Calculated properties

Within r2SCAN, rutile-type palladium(II) fluoride is found to have a mean on site force constant (Pd) of 224 N/m and a mean on site force constant (F) of 98 N/m.
Within r2SCAN+rVV10, Cu₂HfK₂Te₄ (space group C2/m) is found to have a states at Fermi level with spin-orbit coupling of 0.11 per eV per atom.
Within r2SCAN+rVV10, C₁₈H₂₆CuN₄O₄ (space group P1̄) is found to have a mean spins with what they induce (Cu) of 1 μB.
orthorhombic lanthanum tantalate (uniaxially strained by +2% along [010]) was studied in CAM-B3LYP, where its calculated band gap equals 8.13 eV.
Within r2SCAN with HSE06 band edges, a missing Pt atom in GePtSe (space group Pca2₁) (remark: further charges may be stable) is found to have a zero phonon line (hole capture at charge +1) of 0.45 eV, a relaxation energy (hole capture at charge +1) of 0.34 eV, a mean phonon energy (hole capture at charge +1) of 15 meV, a lower bound on the Huang Rhys factor (hole capture at charge +1) of 23.0 and a classical barrier to nonradiative capture (hole capture at charge +1) of 0.01 eV.
HfIrMnRu (space group F4̄3m) was studied in r2SCAN, where its volume equals 15.6 Å³ per atom.
Within r2SCAN+rVV10, glassy Ta₂O₅-TiO₂ (molar ratio 47.1:52.9) (remark: a learned potential made the glass) is found to have a density of 6.571 g/cm³, a Young's modulus of 98.3 GPa, a mean coordination of the cations of 5.67, a mean bond length of 1.956 Å and a formation energy of -3.10 eV/atom.
As₃AuSn₂ (space group Cc) was studied in HSE06 + spin-orbit coupling, where its undoped Seebeck coefficient with scattering by density of states (300 K) equals -20 μV/K, its undoped Seebeck coefficient with scattering by density of states (600 K) equals -41 μV/K and its undoped Seebeck coefficient with scattering by density of states (900 K) equals -46 μV/K.
As₂Ca₂Sr (space group P3̄m1) was studied in r2SCAN+rVV10, where its rms displacement along one axis at 0 K (Sr) equals 0.047 Å, its rms displacement along one axis at 0 K (Ca) equals 0.053 Å and its rms displacement along one axis at 0 K (As) equals 0.045 Å.
Y4IrIn3 (space group P4/mmm) was studied in r2SCAN, where its volume equals 24.9 Å³ per atom.
Within r2SCAN+rVV10 with HSE06 band edges, N incorporated on the S sublattice in GeRb₂S₃ (space group C2/m) (4g site at (0, 0.26, 0), under growth conditions most favorable to the defect) is found to have a formation energy with Fermi level in mid gap of 2.57 eV.
Within r2SCAN+rVV10, S₃Sb₈ (space group R3̄m) is found to have a colour CIELAB (L*) of 81, a colour CIELAB (a*) of -2, a colour CIELAB (b*) of -1 and a colour CIELAB (C*) of 2.